Computed values

crystal, space group, case, method, result
RbLiPbCl6, P312, -, r2SCAN+rVV10, nearest-neighbour bond length d(Li–Cl) 2.55 Å; nearest-neighbour bond length d(Pb–Cl) 2.55 Å; nearest-neighbour bond length d(Rb–Cl) 3.24 Å
Ce₂SiO₄Se, Pbcm, -, r2SCAN+U, second-order elastic constant C11 201 GPa; second-order elastic constant C12 76.9 GPa; second-order elastic constant C13 54.0 GPa; second-order elastic constant C22 173 GPa; second-order elastic constant C23 66.2 GPa; second-order elastic constant C33 184 GPa
TiAgSi₂, P4/nmm, -, PBEsol+DMFT, max. long-lived d moment (PM state) 0.102 μB; maximum instantaneous local moment of a d shell 1.640 μB; quasiparticle mass renormalization 1.102
PbO on MoS2, -, -, r2SCAN+rVV10 with HSE06 band edges, ΔE_c (PbO relative to MoS₂) 2.13 eV
C₈H₂₄N₄P₄, I4₁/a, -, r2SCAN+rVV10 shifted to the HSE06 gap, direct absorption onset at α = 1 μm⁻¹ 6.06 eV; calculated energy difference ΔE (absorption onset minus band gap) 0.56 eV; direct absorption onset at α = 10 μm⁻¹ 7.09 eV; α at 589 nm (direct transitions only) 0.00 per μm; ideal solar cell efficiency for a 0.5 μm thick absorber with direct absorption only 0.0 %
"Rh₂Si in contact with Si(100), with segregated Hf", -, -, r²SCAN, interface energy E_int 0.04 J/m²
Fe₂Ni₃Cu(100) surface, Cmmm, -, r²SCAN, surface energy per unit area 2.2 J/m²
Sr2Ir2InSi, P4mm, -, r²SCAN, modulus of rigidity (G) 37.9 GPa; Young's modulus 91.7 GPa; Poisson's ratio (μ) 0.21; theoretical density 7.99 g cm⁻³; hydrostatic bulk modulus 44.3 GPa; universal anisotropy index (5G_V/G_R + K_V/K_R − 6) 1.5
WSTe, P-3m1, +1.6% biaxial strain in the (0001) plane, r2SCAN+D3(BJ), strain energy E_s 7.228 meV per atom; mean in-plane stress (negative in compression) 3.349 GPa
ScGeTe₃(001) surface, P2₁/m, -, r2SCAN+rVV10, surface energy per unit area 0.2 J/m²
YSc6Mg, P-6m2, -, r²SCAN, average Bader volume of Y 30.2 Å³; average Bader volume of Sc 24.8 Å³; average Bader volume of Mg 18.5 Å³
Pmmm KAuO2(011) on I-42d CuInSe2(101), -, -, r2SCAN+rVV10, interfacial work of separation 0.726 J/m²; minimum atom–atom distance between film and substrate 2.22 Å; interface dipole -0.609 eV